DFT results

At the HSE06 hybrid DFT level, N on S's site in Ca2SiS4 (Pnma) (site 4c at 0.05 0.25 0.72) shows a (+2/+1) defect level above the top of the valence band of 0.35 eV, a (+2/+1) defect level below the bottom of the conduction band of 3.90 eV, a (+1/0) defect level above the top of the valence band of 0.63 eV, a (+1/0) defect level below the bottom of the conduction band of 3.62 eV, a (0/-1) defect level above the top of the valence band of 1.09 eV and a (0/-1) defect level below the bottom of the conduction band of 3.16 eV.
At the r2SCAN with HSE06 band edges level, an O-on-F antisite defect in hexagonal SVAP (P6₃/m) shows a (0/-1) defect level above the top of the valence band of 2.80 eV and a (0/-1) defect level below the bottom of the conduction band of 2.87 eV.
According to r2SCAN with HSE06 band edges, Cr on the Be site in chalcopyrite BeSiAs₂ has a (+1/0) defect level above the top of the valence band of 0.49 eV, a (+1/0) defect level below the bottom of the conduction band of 1.17 eV, a (0/-1) defect level above the top of the valence band of 1.27 eV and a (0/-1) defect level below the bottom of the conduction band of 0.39 eV.
At the HSE06 hybrid DFT level, Al on the Zn site in tetragonal ordered Cd₀.₂Zn₀.₈O (I4̄m2) (on the 4e position, fractional coordinates 0, 0, 0.39) shows a (+1/0) defect level above the top of the valence band of 1.86 eV and a (+1/0) defect level below the bottom of the conduction band of 0.02 eV.
According to r2SCAN with HSE06 band edges, Ti on the Al site in monoclinic strontium dialuminate (C2/c) (crystallographic site 8f, atomic coordinates (0.17, 0.09, 0.79)) has a (+1/0) defect level above the top of the valence band of 4.17 eV and a (+1/0) defect level below the bottom of the conduction band of 1.37 eV.
According to HSE06 hybrid DFT, As on the Ge site in orthorhombic ordered Sr₀.₅Ca₁.₅Ge (Pmc2₁) (2b position, fractional coordinates 0.5, 0.15, 0.28) has a (+1/0) defect level above the top of the valence band of 0.82 eV and a (+1/0) defect level below the bottom of the conduction band of 0.00 eV.
At the DD-RSH-CAM level, O on the As site in zinc-blende aluminium arsenide (F4̄3m) shows a (0/-1) defect level above the top of the valence band of 1.64 eV and a (0/-1) defect level below the bottom of the conduction band of 0.61 eV.
According to HSE06 hybrid DFT, C on O's site in Sr2GeO4 (Fddd) (remark: further charges may be stable) has a (+1/0) defect level above the top of the valence band of 3.08 eV, a (+1/0) defect level below the bottom of the conduction band of 2.15 eV, a (0/-1) defect level above the top of the valence band of 3.76 eV, a (0/-1) defect level below the bottom of the conduction band of 1.48 eV, a (-1/-2) defect level above the top of the valence band of 4.90 eV and a (-1/-2) defect level below the bottom of the conduction band of 0.33 eV.